Simulation summary

Q: What does MS2 give for RhSb3 (rhodium triantimonide) [Im-3]?
A: The unit cell volume (32 atoms) is 796.8 Å³.

Task: estimate the LDA result for MgIrZn2 [I4/mmm].
Answer: unit cell volume 109.7 Å³, number of atoms in the cell 8 and volume per atom 13.72 Å³

Task: estimate the PET-OMat-S (machine-learned potential) result for Ba2AgAs [R3m].
Answer: unit cell volume (hexagonal axes) 496.1 Å³ and number of atoms in the cell 12

Task: estimate the rev-vdW-DF2 result for BSb (boron antimonide) [P-6m2].
Answer: unit cell volume 91.63 Å³ and number of formula units Z 2